First-principles data

1. Nb₂VRh intermetallic [P4₂/mmc, #131]: r2SCAN unscreened plasma energy of free electrons 3.38 eV, least unscreened plasma energy over polarisations 2.67 eV, lowest plasmon 10.56 eV, plasmonic quality −ε1/ε2 at 633 nm 0.17, sunlight absorbed by an opaque piece 32 %, daylight through a 10 nm film 12 %
2. Ba2Zn4InSn3 [P-4m2]: r2SCAN unscreened plasma energy of free electrons 3.96 eV, least unscreened plasma energy over polarisations 1.66 eV, lowest plasmon 11.19 eV, sunlight absorbed by an opaque piece 43 %, daylight through a 10 nm film 19 %, width of hyperbolic range 0.00 eV
3. yttrium gold oxide (Y₃AuO) [Cmcm, #63]: r2SCAN unscreened plasma energy of free electrons 2.49 eV, least unscreened plasma energy over polarisations 1.34 eV, lowest plasmon 12.68 eV, plasmonic quality −ε1/ε2 at 633 nm 0.20, sunlight absorbed by an opaque piece 47 %, daylight through a 10 nm film 37 %
4. CoRhPt2 [Cmmm]: r2SCAN unscreened plasma energy of free electrons 7.06 eV, least unscreened plasma energy over polarisations 6.53 eV, plasmonic quality −ε1/ε2 at 633 nm 0.78, sunlight absorbed by an opaque piece 24 %, daylight through a 10 nm film 15 %, width of hyperbolic range 0.00 eV
5. DyZn₅ intermetallic [P6/mmm, #191]: r2SCAN unscreened plasma energy of free electrons 5.33 eV, least unscreened plasma energy over polarisations 5.07 eV, lowest plasmon 11.87 eV, sunlight absorbed by an opaque piece 41 %, daylight through a 10 nm film 19 %, width of hyperbolic range 0.00 eV
6. bismuth scandium telluride (BiSc₃Te₂) [I4/mmm, #139]: r2SCAN+rVV10 unscreened plasma energy of free electrons 4.38 eV, lowest plasmon 16.22 eV, sunlight absorbed by an opaque piece 58 %, daylight through a 10 nm film 49 %, width of hyperbolic range 0.00 eV, mean interband ε2 from 800 to 2500 nm 6.0
7. strontium zirconium palladium antimonide (SrZrPd₂Sb₂) [P3̄m1, #164]: r2SCAN unscreened plasma energy of free electrons 2.36 eV, least unscreened plasma energy over polarisations 1.17 eV, lowest plasmon 13.65 eV, sunlight absorbed by an opaque piece 58 %, daylight through a 10 nm film 31 %, width of hyperbolic range 0.00 eV
8. lanthanum magnesium nitride (LaMgN₃) [P1̄, #2]: r2SCAN unscreened plasma energy of free electrons 2.56 eV, least unscreened plasma energy over polarisations 0.65 eV, lowest plasmon 1.87 eV, width of clear window above plasmon 0.25 eV, sunlight absorbed by an opaque piece 62 %, daylight through a 10 nm film 77 %
9. La4Ag3Au [Pmm2]: r2SCAN unscreened plasma energy of free electrons 3.22 eV, least unscreened plasma energy over polarisations 3.11 eV, lowest plasmon 11.04 eV, plasmonic quality −ε1/ε2 at 633 nm 0.89, sunlight absorbed by an opaque piece 38 %, daylight through a 10 nm film 44 %
10. ScRh₃Zn₂ intermetallic [P3̄m1, #164]: r2SCAN unscreened plasma energy of free electrons 5.46 eV, least unscreened plasma energy over polarisations 5.20 eV, lowest plasmon 13.51 eV, sunlight absorbed by an opaque piece 43 %, daylight through a 10 nm film 26 %, width of hyperbolic range 0.00 eV
11. NdZn₂ intermetallic [Imma, #74]: r2SCAN unscreened plasma energy of free electrons 3.84 eV, least unscreened plasma energy over polarisations 3.56 eV, lowest plasmon 12.61 eV, plasmonic quality −ε1/ε2 at 633 nm 0.27, sunlight absorbed by an opaque piece 40 %, daylight through a 10 nm film 31 %
12. barium bismuth fluoride (Ba₃Bi₂F) [Cmcm, #63]: r2SCAN+rVV10 unscreened plasma energy of free electrons 2.43 eV, least unscreened plasma energy over polarisations 0.09 eV, lowest plasmon 8.09 eV, sunlight absorbed by an opaque piece 68 %, daylight through a 10 nm film 46 %, width of hyperbolic range 0.47 eV